DFT results

HSE06 + SOC gives mobile electrons in BiAsTe3 (No. 11) a Seebeck coefficient at 600 K and a carrier concentration of 1e+18 cm⁻³ of -162 μV K⁻¹, a Seebeck coefficient at 600 K and a carrier concentration of 1e+19 cm⁻³ of -336 μV K⁻¹, a Seebeck coefficient at 600 K and a carrier concentration of 1e+20 cm⁻³ of -189 μV K⁻¹ and a Seebeck coefficient at 600 K and a carrier concentration of 1e+21 cm⁻³ of -42 μV K⁻¹.

r2SCAN + SOC gives valence-band holes in TiPb3O5 (No. 4) a Seebeck coefficient at 600 K and a carrier concentration of 1e+18 cm⁻³ of 647 μV K⁻¹, a Seebeck coefficient at 600 K and a carrier concentration of 1e+19 cm⁻³ of 449 μV K⁻¹, a Seebeck coefficient at 600 K and a carrier concentration of 1e+20 cm⁻³ of 257 μV K⁻¹ and a Seebeck coefficient at 600 K and a carrier concentration of 1e+21 cm⁻³ of 102 μV K⁻¹.